First-principles data

crystal  space group  case  method  result
MgMn2B6  Immm  -  r²SCAN  electrons per atom (filled shells, Mn 3d) 5.8; band centre from the Fermi level (filled shells, Mn 3d) -2.80 eV; electrons per atom (filled shells, B 2p) 2.7; band centre from the Fermi level (filled shells, B 2p) -5.10 eV
Al3Y2  Fdd2  -  r²SCAN  magnetisation 0.018 T; spin polarisation at Fermi level 13 %
Cd2P2O7·2H2O  P-1  -  r²SCAN  mean electron mass 0.48 electron masses
Tl3Ni2CoF9  P-3m1  -  r²SCAN+U shifted to the HSE06 gap  refractive index at long wavelengths 1.83; electronic permittivity 3.37; refractive index at 589 nm 1.87; birefringence at long wavelengths 0.000; birefringence at 589 nm 0.001; Abbe number 34
ordered Mg0.5Cd0.5S  Pna21  at a temperature of 300 K  r²SCAN  lattice thermal conductivity 6.9 W/(m K); isotopically pure lattice thermal conductivity 7.1 W/(m K); lattice thermal conductivity in 100 nm grains 2.7 W/(m K); lattice thermal diffusivity 4.4 mm²/s; isochoric heat capacity 1.56 MJ/(m³ K); heat capacity weighted anharmonic linewidth percent of frequency 1.4
ZnSr2I6  C2/m  -  rVV10  mean electron mass 0.46 electron masses
Gd2Mo3O12 (gadolinium molybdate)  P-421m  -  r²SCAN  nearest neighbours (Mo–O) 1.75 Å; nearest neighbours (Gd–O) 2.27 Å
MnHgBaBr4  P21/m  -  HSE  calculated band gap 3.81 eV
PdCa4Ge3  Pmm2  -  r²SCAN  field gradient Vzz (Pd) -5.66 ×10²¹ V/m²; field gradient's asymmetry (Pd) 0.42; quadrupole coupling size (Pd) 90.3 MHz; highest NQR line (Pd) 26.2 MHz
C18H14OS2  P-1  -  r²SCAN+rVV10  volume 10.0 Å³ per atom
NaInF3  C2/m  -  r²SCAN  electrons per atom (filled shells, In 5s) 0.8; band centre from the valence band top (filled shells, In 5s) -4.02 eV; electrons per atom (filled shells, In 5p) 0.8; band centre from the valence band top (filled shells, In 5p) -3.33 eV; electrons per atom (filled shells, F 2p) 5.6; band centre from the valence band top (filled shells, F 2p) -3.71 eV
La5In4Ge  P4/mmm  -  r²SCAN  electrons per atom (filled shells, La 5d) 2.2; band centre from the Fermi level (filled shells, La 5d) -1.88 eV; electrons per atom (filled shells, La 4f) 0.2; band centre from the Fermi level (filled shells, La 4f) -1.07 eV; electrons per atom (filled shells, In 5s) 1.2; band centre from the Fermi level (filled shells, In 5s) -5.37 eV